Computed values

1. Ag5Au4Zn4 [I4/m]: r2SCAN meta-GGA density of states at the Fermi level 0.25 per eV per atom
2. Pnma MoO<sub>3</sub> (100)/Cmcm Gd<sub>3</sub>NbO<sub>7</sub> (010) interface: r2SCAN+rVV10 with HSE06 band edges (remark: 4f levels left out) VBM of MoO<sub>3</sub> relative to Gd<sub>3</sub>NbO<sub>7</sub> -1.14 eV, CBM of MoO<sub>3</sub> relative to Gd<sub>3</sub>NbO<sub>7</sub> -2.19 eV